Calculated properties

LiCu2TaSe2S2 in P2, no. 3
functional: HSE
excess enthalpy over a mechanical mixture of P-42m LiCu2TaSe4 and P-42m LiCu2TaS4: -2.877 meV per atom